Calculations on Br₆GaNaSn₂ [R3, rhombohedral] with r2SCAN+rVV10 yield an electron density-of-states effective mass of 4.2 m_0, a CB effective density of states at 300 K of 2.2e+20 cm⁻³, a gap to the next-higher conduction band of 0.00 eV, a hole effective mass m_p* of 0.75 m_0, a m_dh* of 0.76 m_0 and an effective density of states for holes at T = 300 K of 1.6e+19 cm⁻³.
With r2SCAN+rVV10, we obtain for a-Al₂O₃-ZrO₂ (37.4 mol% ZrO₂, balance Al₂O₃) (remark: a learned potential made the glass) a minimum thermal conductivity at 300 K (Cahill-Pohl model) of 1.3 W/m·K, a high-temperature minimum thermal conductivity (Cahill model) of 1.7 W/m·K, a longitudinal wave velocity of 7.11 km/s and a shear sound velocity of 3.91 km/s.
Calculations on the (110) surface of HgMgTe₂ [I4̄2d, tetragonal] (9.1 Å film) with HISS (remark: doubtful: it includes the strain energy of another functional's geometry) yield a specific surface energy of 0.26 J/m².
Calculations on BaF₆Sn₂ [C2/c, monoclinic] with r²SCAN yield a Ba 5p PDOS per atom integrated over occupied states of 5.9, a centroid of the occupied Ba 5p PDOS (E_VBM = 0) of -11.43 eV, a Sn 5s PDOS per atom integrated over occupied states of 1.6, a centroid of the occupied Sn 5s PDOS (E_VBM = 0) of -3.72 eV, a Sn 5p PDOS per atom integrated over occupied states of 1.0 and a centroid of the occupied Sn 5p PDOS (E_VBM = 0) of -3.59 eV.
Calculations on La₅O₁₂Si₂ [C2/m, monoclinic] with HISS yield a density of electronic states g(E) within roughly 0.4 eV on either side of the Fermi level of 0.302 states/eV per atom.
With r²SCAN, we obtain for AuSr₂ [Pnma, orthorhombic] a worst-axis ρ_0λ of 39.2 ×10⁻¹⁶ Ω m².
With r²SCAN, we obtain for Ba₂O₆PuZr [Fm3̄m, cubic] a d_NN(Zr–O) of 2.10 Å, a d_NN(Pu–O) of 2.20 Å and a d_NN(Ba–O) of 3.04 Å.
Calculations on TiRu (110) on top of ZnPdF₆ (011̄2) with r2SCAN+rVV10 yield a shortest interatomic distance across the interface of 1.96 Å and an interface dipole barrier of -3.21 eV.
Calculations on Al₃Au₂HfNiZr₂ [Amm2, orthorhombic] with r²SCAN yield a Hf 5d PDOS per atom integrated over occupied states of 3.0, an occupied Hf 5d band center relative to the Fermi level of -2.53 eV, a Zr 4d PDOS per atom integrated over occupied states of 3.1, an occupied Zr 4d band center relative to the Fermi level of -2.26 eV, a Ni 3d PDOS per atom integrated over occupied states of 8.8 and an occupied Ni 3d band center relative to the Fermi level of -2.56 eV.
Calculations on Al₂Co₃Nb [P4/mmm, tetragonal] (at 20 GPa) with GGA-PBEsol yield a min. optical phonon freq. at Γ (imag. as negative) of 154.0 1/cm.
Calculations on Mn₂SiTa [Fm3̄m, cubic] with r²SCAN yield a Mn 3d PDOS per atom integrated over occupied states of 6.1, an occupied Mn 3d band center relative to the Fermi level of -1.83 eV, a Ta 5d PDOS per atom integrated over occupied states of 4.1, an occupied Ta 5d band center relative to the Fermi level of -3.15 eV, a Si 3p PDOS per atom integrated over occupied states of 3.0 and an occupied Si 3p band center relative to the Fermi level of -4.50 eV.
Calculations on Ag₅Pt₄ [Cm, monoclinic] with r²SCAN yield a V/N of 16.2 Å^3/atom.